Calculated properties

Q: What does PET-MAD-S 1.6 (machine-learned potential) give for ordered Hf₀.₅Ti₀.₂₅Zr₀.₂₅N [I4̄m2]?
A: The formation enthalpy is -1.93 eV atom⁻¹.

Task: estimate the r²SCAN result for Ge1 La3 N1 [Pnma].
Answer: formation enthalpy -1.05 eV atom⁻¹